DFT results

Calculations on Na4CuO3 [Cc] (start: r²SCAN) with G₀W₀@r2SCAN yield a r2SCAN+G0W0 band gap of 2.96 eV, a smallest direct QP gap between same-spin bands from single-shot GW on r2SCAN of 2.99 eV, a CBM spin splitting (G0W0, r²SCAN starting point) of 0.18 eV and a VBM spin splitting from G0W0 with an r2SCAN starting point of 0.13 eV.